formula & symmetry & method & field gradient Vzz (Ag) [×10²¹ V/m²] & field gradient's asymmetry (Ag) & field gradient Vzz (S) [×10²¹ V/m²] & field gradient's asymmetry (S) & quadrupole coupling size (S) [MHz] & highest NQR line (S) [MHz] \\
\hline
AgSBr$_3$ & P-1, #2 & r2SCAN+rVV10 & 4.78 & 0.26 & -17.8 & 0.75 & 29.9 & 16.3 \\